DFT results

With DFT (r2SCAN), we obtain for NaAgC₂O₆ (space group I4/m, No. 87) a conventional cell volume (40 atoms) of 529.6 Å³ and a volume per atom of 13.24 Å³.
With DFT-PBE, we obtain for AuPt₇ (space group Fm3̄m, No. 225) a conventional cell volume of 506.2 Å³ and a number of atoms in the cell of 32.
With rev-vdW-DF2, we obtain for ZrHfS3Te (space group Cm) a conventional cell volume of 589.4 Å³ and a number of formula units Z of 4.
Calculations on bcc magnesium with DFT-PBE yield a conventional cell volume of 45.77 Å³ and a number of atoms in the cell of 2.
Calculations on MgY₂BaO₅ (space group Immm, No. 71) with DFT (r2SCAN) yield a conventional cell volume (18 atoms) of 247.5 Å³.
With SevenNet-0+D3(BJ) (machine-learned potential), we obtain for ScLiBr₄ (space group Cmmm, No. 65) a conventional cell volume (Z = 2) of 320.4 Å³.
Calculations on Ga₃Ni₄Mg (space group R3̄m, No. 166) with DFT-PBEsol yield a conventional cell volume (hexagonal axes) of 292.6 Å³ and a number of atoms in the cell of 24.
Calculations on NaZnAs (space group P63/mmc) with DFT (r2SCAN) yield a conventional cell volume of 129.1 Å³ and a number of formula units Z of 2.
Calculations on La2Ta2O7I2 (space group P42/m) with DFT (r2SCAN) yield a conventional cell volume of 918.8 Å³ and a number of atoms in the cell of 52.
Calculations on Ge9Si (space group R3m) with DFT-PBE yield a conventional cell volume (hexagonal axes) of 703.1 Å³ and a number of formula units Z of 3.
With r²SCAN+D3(BJ), we obtain for BiSbTe3 (space group R3m) a conventional cell volume (hexagonal axes, 15 atoms) of 507.6 Å³.
With DFT (LDA), we obtain for Mo3Mn3IrPt (space group Pm) a conventional cell volume of 105.0 Å³ and a number of atoms in the cell of 8.